Crystal & Symmetry & Method & Unit-cell volume [Å³] & Number of formula units Z & Volume per atom [Å³] \\
\hline
Y2Co2Sn & P2/m & DFT-PBEsol & 98.14 & 1 & 19.63 \\